Calculated properties

| crystal | space group | case | theory | relative coherence contribution to the lattice thermal conductivity at 300 K (BTE, r2SCAN, one element's mass changed) [%] | four-phonon contribution to the total scattering rate of heat-carrying phonons at 300 K with one element's mass modified (BTE, r2SCAN) [%] | mean free path above which phonons carry half of the heat at 300 K (Boltzmann transport equation, r²SCAN, altered mass for one element) [nm] | lattice thermal conductivity along the a axis at 300 K from the Boltzmann transport equation in r2SCAN with the atomic mass of one element changed [W/mK] | b-axis lattice thermal conductivity at 300 K (BTE, r2SCAN) with the atomic mass of one element changed [W/mK] | c-axis lattice thermal conductivity at 300 K from the Boltzmann transport equation in r2SCAN with the atomic mass of one element altered [W/mK] |
|---|---|---|---|---|---|---|---|---|---|
| Be1 Ga1 N1 S1 | P3m1 | temperature: 300, grain: 20, mass of: N, mass: 31.0 | Boltzmann equation in r2SCAN, with N's mass set to 31 | 0.48 | 2.8 | 101.7 | 63.55 | 63.55 | 21.22 |